DFT results

| formula | space group | functional | remark | result |
|---|---|---|---|---|
| rhombohedral HgMgBr4 | R-3m | HSE06+D3 | - | unit cell volume (hexagonal axes) 488.7 Å³; number of formula units Z 3 |
| orthorhombic TaAlO4 | Pbcn | HSE06 | - | unit cell volume 239.3 Å³; number of formula units Z 4 |
| monoclinic Cu7Rh | P2/m | PBEsol | - | unit cell volume 93.70 Å³; number of formula units Z 1; volume per atom 11.71 Å³ |
| tetragonal PdS | - | PBE | - | unit cell volume (16 atoms) 282.3 Å³ |
| ZnCd3Te4 | P-43m | bond-order (force field) | - | unit cell volume (8 atoms) 258.1 Å³; volume per atom 32.26 Å³ |
| orthorhombic Zn2Ni2LuLi | Cmmm | r²SCAN | - | unit cell volume (Z = 2) 175.4 Å³; volume per atom 14.62 Å³ |
| cubic Si7C | P-43m | r²SCAN | - | unit cell volume (8 atoms) 138.4 Å³ |
| Ag3RuCl6 | R-3m | r2SCAN+rVV10 | - | unit cell volume (hexagonal axes, Z = 3) 746.1 Å³ |
| Li2CoCl4 | Cmmm | PET-OMat-S (machine-learned potential) | - | unit cell volume 271.6 Å³; number of atoms in the cell 14 |
| trigonal Al2PAs | P3m1 | PBE | - | unit cell volume 88.62 Å³; number of atoms in the cell 4 |
| α-Mg2V2O7 | P21/c | r²SCAN | - | unit cell volume (Z = 4) 514.8 Å³ |
| triclinic VCuF6 | P-1 | r2SCAN+U | - | unit cell volume 97.12 Å³; number of formula units Z 1 |
| tetragonal AlTlCu2Se4 | I-42m | PBEsol | - | unit cell volume (16 atoms) 369.9 Å³ |
| tetragonal CdLi2SiTe4 | I-42m | PBEsol | - | unit cell volume 473.9 Å³; number of atoms in the cell 16 |
| tetragonal Ag2CuPt | P4mm | EAM (force field) | doubtful: it relaxed to a cell whose proportions differ from the given one's by over 8% | unit cell volume 60.07 Å³; number of atoms in the cell 4 |
| NbRuPt2 | P4/mmm | HISS+SOC | - | unit cell volume (4 atoms) 59.06 Å³ |
| tetragonal CuNi2Co | P4/mmm | r²SCAN | - | unit cell volume (4 atoms) 43.72 Å³ |
| K2SiTe4 | P-1 | r2SCAN+rVV10 | - | unit cell volume 527.9 Å³; number of atoms in the cell 14 |
| cubic RhFe2 | Fd-3m | HSE06 | doubtful | unit cell volume 315.9 Å³; number of atoms in the cell 24 |
| orthorhombic MoWGe4 | Cmme | PBEsol | - | unit cell volume 357.2 Å³; number of atoms in the cell 24 |
| monoclinic Ti5BaO11 | P21/c | PBEsol | - | unit cell volume (68 atoms) 794.9 Å³ |
| orthorhombic Fe6MnSi | Cmmm | r²SCAN | - | unit cell volume 743.7 Å³; number of formula units Z 8 |
| NbCrMo2C2N2 | P-3m1 | PBEsol | - | unit cell volume (16 atoms) 156.4 Å³; volume per atom 9.775 Å³ |
| monoclinic AlHgAg2Sc4 | C2/m | r²SCAN | - | unit cell volume (16 atoms) 324.4 Å³ |
| FeIr2Al4 | P4/mmm | PET-OMat-S (machine-learned potential) | - | unit cell volume (Z = 2) 203.7 Å³; volume per atom 14.55 Å³ |
| monoclinic PdNiLa3 | C2/m | r2SCAN+rVV10 | - | unit cell volume (20 atoms) 532.6 Å³ |
| hexagonal Zn4CuFe | P6/mmm | SevenNet-0 (machine-learned potential) | - | unit cell volume 80.86 Å³; number of formula units Z 1; volume per atom 13.48 Å³ |
| Ga2O | P63mc | MACE-MPA-0 (machine-learned potential) | - | unit cell volume (Z = 2) 106.1 Å³ |
| orthorhombic Pt2Nb | Immm | PET-MAD-S 1.6 (machine-learned potential) | - | unit cell volume 95.54 Å³; number of formula units Z 2 |
| layered NbLiO2 | - | PBEsol | - | unit cell volume (8 atoms) 75.22 Å³ |
| cubic Co7Hf4Ge6 | Im-3m | PBEsol | - | unit cell volume 463.6 Å³; number of formula units Z 2 |
| monoclinic YTlI4 | P21/c | r²SCAN | - | unit cell volume (24 atoms) 1161 Å³ |